Calculations on the (11-20) face of TiVMo2N4 [P3m1] (7.0 Å thick layer) with HSEsol+SOC yield a work function of 3.8 eV.

With r²SCAN, we obtain for the (103) face of Ca3Ag2Zn [P4/mmm] (top layer Ca3Ag2Zn, then Ca3Ag2Zn) a work function of 2.9 eV.

With r²SCAN, we obtain for the (101) face of MgP2 [P43212] (top layer MgP, then P) a work function of 4.8 eV.

With r²SCAN, we obtain for the (01-12) surface of Sc2SeS [R3m] (ending in Sc over S, Sc and Se) a work function of 3.1 eV.

With r²SCAN, we obtain for the (100) surface of Y2Sc2O [P4/mmm] (ending in YSc over YScO) a work function of 3.3 eV.

Calculations on the (010) face of Ru3Ga2Al [Cmmm] (12.7 Å thick layer) with GGA-PBEsol yield a work function of 4.8 eV.

Calculations on the (110) face of MgPdTe [F-43m] with r2SCAN+rVV10 yield a work function of 4.0 eV.

Calculations on the (110) face of TaMo [P4mm] (9.0 Å thick layer) with r²SCAN yield a work function of 4.6 eV.

With BEEF-vdW, we obtain for the (100) surface of MnAu3 [I4/mmm] (6.0 Å film) a work function of 5.0 eV.

With r²SCAN, we obtain for the (301) face of FeCo8 [I4/mmm] a work function of 5.1 eV.

Calculations on the (100) face of Sc2Pd2Ag [P4/mbm] (3.7 Å thick layer) with HISS yield a work function of 3.9 eV.

With r²SCAN, we obtain for the (113) face of ordered Mn3Ge0.5Si0.5 [P4/mmm] a work function of 4.4 eV.

With r²SCAN, we obtain for the (11-20) face of Ru2PtNiAl4 [R-3m] (4.2 Å thick layer) a work function of 4.9 eV.

With r²SCAN, we obtain for the (11-20) surface of Rh6Sn5B2 [P-62m] (ending in half a plane of Sn over 2 Sn) a work function of 4.5 eV.

Calculations on the (111) face of Zr3TiO [Pm-3m] (top layer half a layer of O, then Zr3Ti) with r²SCAN yield a work function of 4.2 eV.

Calculations on the (30-31) face of TbPd2Cu3 [P6/mmm] with r²SCAN yield a work function of 3.9 eV.

Calculations on the (301) face of FeB-type TiB with r²SCAN yield a work function of 4.1 eV.

With r²SCAN, we obtain for the (101) face of D022 HfGa3 (top layer half a layer of Ga, then Ga and Hf) a work function of 4.5 eV.

With r²SCAN, we obtain for the (011) face of MnFe2B4 [Immm] (top layer Mn, then B) a work function of 4.4 eV.

Calculations on the (110) surface of ZrFe4P2 [P42/mnm] (ending in 2 Fe over Fe2P) with r²SCAN yield a work function of 3.8 eV.

Calculations on the (101) face of MnSn2 [I4/mcm] (top layer Sn, then Mn) with r²SCAN yield a work function of 4.2 eV.

Calculations on a (110) film of Co2AlSi (about 8 Å thick (on the ordered crystal's own axes)) with vdW-DF-C09 (remark: doubtful) yield a work function of 4.9 eV.

With r²SCAN, we obtain for the (210) face of ZrIrSi [Pnma] a work function of 4.4 eV.

With r²SCAN, we obtain for the (101) face of ordered NiGe0.5Si0.5 [Pmn21] (top layer Ge, then Ni) a work function of 4.8 eV.